Computed values

Task: estimate the r2SCAN result for Co3 Sc1 Zn9 (C2/m, monoclinic).
Answer: minimum cobalt–zinc bond distance d_min 2.44 angstrom and minimum scandium–zinc bond distance d_min 2.91 angstrom

Task: estimate the r2SCAN+rVV10 result for Ho1 Na3 Nd2 Se6 (C2/m, monoclinic).
Answer: minimum holmium–selenium bond distance d_min 2.86 angstrom, minimum neodymium–selenium bond distance d_min 2.95 angstrom and minimum sodium–selenium bond distance d_min 2.99 angstrom

Task: estimate the r2SCAN+U result for Al1 F6 Fr1 Ni1 (Imma, orthorhombic).
Answer: minimum aluminum–fluorine bond distance d_min 1.80 angstrom, minimum nickel–fluorine bond distance d_min 1.98 angstrom and minimum francium–fluorine bond distance d_min 3.04 angstrom

Task: estimate the r2SCAN result for Ir4 Ni1 Sc5 (P4/mmm, tetragonal).
Answer: minimum scandium–nickel bond distance d_min 2.75 angstrom and minimum scandium–iridium bond distance d_min 2.77 angstrom

Q: What does r2SCAN+rVV10 give for Ag2AlBr5 (C2/c)?
A: The minimum aluminum–bromine bond distance d_min is 2.29 angstrom and the minimum silver–bromine bond distance d_min is 2.75 angstrom.

Q: What does r2SCAN give for Hf3 O1 (R32, rhombohedral)?
A: The minimum hafnium–oxygen bond distance d_min is 2.24 angstrom.

Task: estimate the r2SCAN result for Ca1 Ni4 Zn1 (P-6m2, hexagonal).
Answer: minimum Ni–Ni interatomic distance 2.41 angstrom, minimum nickel–zinc bond distance d_min 2.43 angstrom and minimum calcium–zinc bond distance d_min 2.87 angstrom

Q: What does r2SCAN give for Mg8 Pd2 Sn1 (Imm2, orthorhombic)?
A: The minimum magnesium–palladium bond distance d_min is 2.70 angstrom and the minimum magnesium–tin bond distance d_min is 2.87 angstrom.

Task: estimate the r2SCAN result for Mg4 N1 Sb2 (I4/mmm, tetragonal).
Answer: minimum magnesium–nitrogen bond distance d_min 2.15 angstrom and minimum magnesium–antimony bond distance d_min 2.92 angstrom

Q: What does r2SCAN+rVV10 give for K3 Se6 Sn2 U1 (C2/m, monoclinic)?
A: The minimum uranium–selenium bond distance d_min is 2.78 angstrom, the minimum tin–selenium bond distance d_min is 2.99 angstrom and the minimum potassium–selenium bond distance d_min is 3.24 angstrom.

Q: What does r2SCAN+U give for Co1 O5 Ru1 Sr1 (C2/c, monoclinic)?
A: The minimum cobalt–oxygen bond distance d_min is 1.84 angstrom, the minimum ruthenium–oxygen bond distance d_min is 1.92 angstrom and the minimum strontium–oxygen bond distance d_min is 2.45 angstrom.

Q: What does r2SCAN give for copper(I) fluoride (CuF) (I41/amd, tetragonal)?
A: The minimum copper–fluorine bond distance d_min is 1.85 angstrom.

Task: estimate the r2SCAN result for Cs2 F6 Li1 Tl1 (Fm-3m, cubic).
Answer: minimum lithium–fluorine bond distance d_min 2.19 angstrom, minimum thallium–fluorine bond distance d_min 2.19 angstrom and minimum cesium–fluorine bond distance d_min 3.10 angstrom

Task: estimate the r2SCAN result for Al1 C2 Hf4 Zn1 (P-6m2, hexagonal).
Answer: minimum hafnium–carbon bond distance d_min 2.26 angstrom, minimum hafnium–zinc bond distance d_min 2.96 angstrom and minimum hafnium–aluminum bond distance d_min 3.00 angstrom

Task: estimate the r2SCAN+rVV10 result for Mo2 S1 Te3 (P3m1, trigonal).
Answer: minimum molybdenum–sulfur bond distance d_min 2.46 angstrom and minimum molybdenum–tellurium bond distance d_min 2.70 angstrom

Q: What does r2SCAN give for Au1 Ga2 Ni1 Rh4 (P4/mmm, tetragonal)?
A: The minimum nickel–rhodium bond distance d_min is 2.56 angstrom, the minimum rhodium–gallium bond distance d_min is 2.56 angstrom and the minimum rhodium–gold bond distance d_min is 2.70 angstrom.

Task: estimate the r2SCAN result for Ir3 Si2 (P-3m1, trigonal).
Answer: minimum iridium–silicon bond distance d_min 2.38 angstrom

Q: What does r2SCAN+rVV10 give for Cl8 In1 Na1 Sr2 (P2/m, monoclinic)?
A: The minimum indium–chlorine bond distance d_min is 2.52 angstrom, the minimum sodium–chlorine bond distance d_min is 2.66 angstrom and the minimum strontium–chlorine bond distance d_min is 2.81 angstrom.

Q: What does r2SCAN give for Ir1 Pd1 Sc1 Y1 (F-43m, cubic)?
A: The minimum scandium–iridium bond distance d_min is 2.91 angstrom, the minimum yttrium–iridium bond distance d_min is 2.91 angstrom and the minimum yttrium–palladium bond distance d_min is 2.91 angstrom.

Q: What does r2SCAN give for Ba2 O10 P2 Pu1 (C2/m, monoclinic)?
A: The minimum phosphorus–oxygen bond distance d_min is 1.52 angstrom, the minimum plutonium–oxygen bond distance d_min is 1.75 angstrom and the minimum barium–oxygen bond distance d_min is 2.67 angstrom.

Task: estimate the r2SCAN result for Hf1 Ir1 Ni1 Zn1 (I-4m2, tetragonal).
Answer: minimum hafnium–iridium bond distance d_min 2.69 angstrom, minimum hafnium–nickel bond distance d_min 2.69 angstrom and minimum nickel–zinc bond distance d_min 2.69 angstrom

Task: estimate the r2SCAN result for Au4 Pd1 Y1 (R3m, rhombohedral).
Answer: minimum Au–Au interatomic distance 2.71 angstrom, minimum palladium–gold bond distance d_min 2.71 angstrom and minimum yttrium–gold bond distance d_min 3.16 angstrom

Q: What does r2SCAN give for Ca1 Ga2 La1 Pd5 (P4/mmm, tetragonal)?
A: The minimum palladium–gallium bond distance d_min is 2.48 angstrom, the minimum lanthanum–palladium bond distance d_min is 3.00 angstrom and the minimum calcium–gallium bond distance d_min is 3.26 angstrom.

Task: estimate the r2SCAN result for Cr1 Mn6 P4 (P-6m2, hexagonal).
Answer: minimum manganese–phosphorus bond distance d_min 2.27 angstrom and minimum chromium–phosphorus bond distance d_min 2.64 angstrom

Q: What does r2SCAN give for Au3 Mg5 Sr2 (Cmc21, orthorhombic)?
A: The minimum magnesium–gold bond distance d_min is 2.76 angstrom and the minimum strontium–gold bond distance d_min is 3.07 angstrom.

Q: What does r2SCAN give for Am1 Np3 O8 (R-3m, rhombohedral)?
A: The minimum neptunium–oxygen bond distance d_min is 2.24 angstrom and the minimum americium–oxygen bond distance d_min is 2.37 angstrom.

Task: estimate the r2SCAN result for Co5Ge (Cmmm).
Answer: minimum Co–Co interatomic distance 2.43 angstrom and minimum cobalt–germanium bond distance d_min 2.54 angstrom

Q: What does r2SCAN give for ZrTi2GaN (P4/mmm)?
A: The minimum titanium–nitrogen bond distance d_min is 2.04 angstrom, the minimum zirconium–nitrogen bond distance d_min is 2.27 angstrom and the minimum zirconium–gallium bond distance d_min is 2.88 angstrom.

Q: What does r2SCAN give for Fe1 Rh7 (Fm-3m, cubic)?
A: The minimum iron–rhodium bond distance d_min is 2.68 angstrom and the minimum Rh–Rh interatomic distance is 2.68 angstrom.

Q: What does r2SCAN+U give for Br2 I4 Np1 Rb2 (C2/m, monoclinic)?
A: The minimum neptunium–bromine bond distance d_min is 2.75 angstrom, the minimum neptunium–iodine bond distance d_min is 3.01 angstrom and the minimum rubidium–bromine bond distance d_min is 3.51 angstrom.

Task: estimate the r2SCAN+rVV10 result for monoclinic potassium hexachlorotellurate.
Answer: minimum tellurium–chlorine bond distance d_min 2.55 angstrom and minimum potassium–chlorine bond distance d_min 3.14 angstrom

Q: What does r2SCAN give for RbH (Pm-3m)?
A: The minimum rubidium–hydrogen bond distance d_min is 3.09 angstrom.